Task: estimate the r²SCAN result for V3AlC in Cmcm.
Answer: V RMS displacement per axis at 298 K 0.063 Å, Al RMS displacement per axis at 298 K 0.069 Å and C RMS displacement per axis at 298 K 0.065 Å

Task: estimate the HSE result for Cs3NaBe2F8 in P-3m1.
Answer: calculated lowest direct bandgap 9.09 eV and calculated fundamental gap including spin–orbit effects 9.01 eV

Q: What does r²SCAN give for V23C6 in Fm-3m?
A: The V phonon band center is 252 cm⁻¹ and the C phonon band center is 527 cm⁻¹.

Q: What does r²SCAN give for SrAgGe in Imm2?
A: The shortest Ag–Ge distance is 2.74 Å, the shortest Sr–Ge distance is 3.21 Å and the shortest Sr–Ag distance is 3.24 Å.

Task: estimate the SCAN+rVV10 result for Ti2NiAs in P21/m (remark: doubtful: it includes the strain energy of another functional's geometry).
Answer: formation energy -0.8 eV atom⁻¹

Task: estimate the r2SCAN+U result for Ba3MnFe2O8 in P-3m1.
Answer: separation of the two highest valence bands in the VBM spin channel 0.00 eV

Task: estimate the HSE06+D3 result for Bi2OS2 in P4/nmm (+4.5% [001]/[100] shear strain) (remark: without LO-TO splitting).
Answer: maximum zone-center phonon frequency (no LO-TO splitting) 498 cm⁻¹

Task: estimate the r2SCAN+rVV10 result for Pt (111) deposited on rock salt-type CaO (001) (remark: this method failed a lab check: a work of adhesion's change between two substrates).
Answer: interfacial cleavage energy 1.19 J/m2, work of adhesion (limited to the metal's work of cohesion) 1.19 J/m2 and angle of contact 116 degrees